Simulation summary

Crystal; Symmetry; System; Method; Remark; Magnetization M [μB/atom]
Ti2Fe2Rh2InGa; P-4m2; -; r²SCAN; -; 0.00
SrCo3AlGa; P63/mmc; -; vdW-DF; -; 0.34
CdZnAs2; Pca21; -; r2SCAN+rVV10; -; 0.00
(110)-oriented PdNi4 surface; I4/mmm; 9.0-Å-thick slab; HISS; doubtful: the cells may be in different spin or electronic states, so their differences needn't come from the stated change; 0.78